First-principles data

## Ti₂HgI₃Br in #8
rVV10 results
remark: doubtful: it includes the strain energy of another functional's geometry
energy of mixing from Ti2HgBr4 and Ti2HgI4 in the C2/m structure: 4.912 meV/atom